DFT results

Compound & Space group & Theory & Result \\
\hline
ErNiGe₃ & Cmmm & r2SCAN & energy above the convex hull 0.0 meV/atom; density of states at the Fermi energy 0.25 per eV per atom; band-structure Sommerfeld coefficient γ_band 2.90 mJ/(mol K²); ρ 8.41 g/cm^3 \\
Mn3Co & P4/mmm & r2SCAN & energy above the convex hull 5 meV/atom; crystal binding energy relative to isolated atoms 3.77 eV/atom; density of states at the Fermi energy 0.38 per eV per atom; band-structure Sommerfeld coefficient γ_band 3.56 mJ/(mol K²); ρ 7.10 g/cm^3 \\
SrSn₂Sb₂ & R3̄m & r²SCAN+rVV10 & energy above the convex hull 0.0 meV/atom; crystal binding energy relative to isolated atoms 3.40 eV/atom; density of states at the Fermi energy 0.03 per eV per atom; band-structure Sommerfeld coefficient γ_band 0.30 mJ/(mol K²); ρ 5.88 g/cm^3; spin-orbit-corrected formation energy per atom -0.506 eV/atom \\
Mg4RhIn3 & P4/mmm & r2SCAN & energy above the convex hull 39 meV/atom; crystal binding energy relative to isolated atoms 2.68 eV/atom; density of states at the Fermi energy 0.36 per eV per atom; band-structure Sommerfeld coefficient γ_band 6.88 mJ/(mol K²); ρ 5.52 g/cm^3 \\
CaCuGe & P6₃/mmc & r2SCAN & energy above the convex hull 28 meV/atom; crystal binding energy relative to isolated atoms 3.77 eV/atom; density of states at the Fermi energy 0.49 per eV per atom; band-structure Sommerfeld coefficient γ_band 3.45 mJ/(mol K²); ρ 4.75 g/cm^3 \\
Zr₆MoSb₂ & P6̄2m & r2SCAN & energy above the convex hull 34 meV/atom; crystal binding energy relative to isolated atoms 5.48 eV/atom; density of states at the Fermi energy 0.62 per eV per atom; band-structure Sommerfeld coefficient γ_band 13.05 mJ/(mol K²); ρ 7.43 g/cm^3; spin-orbit-corrected formation energy per atom -0.496 eV/atom \\
Ta2V3Mn & R-3m & r2SCAN & energy above the convex hull 0.0 meV/atom; crystal binding energy relative to isolated atoms 5.72 eV/atom; density of states at the Fermi energy 0.39 per eV per atom; band-structure Sommerfeld coefficient γ_band 5.52 mJ/(mol K²); ρ 10.93 g/cm^3; spin-orbit-corrected formation energy per atom -0.194 eV/atom \\
Hf₃Zn₃C & Fd3̄m & r2SCAN & energy above the convex hull 0.0 meV/atom; crystal binding energy relative to isolated atoms 4.99 eV/atom; density of states at the Fermi energy 0.58 per eV per atom; band-structure Sommerfeld coefficient γ_band 9.52 mJ/(mol K²); ρ 11.33 g/cm^3; spin-orbit-corrected formation energy per atom -0.544 eV/atom \\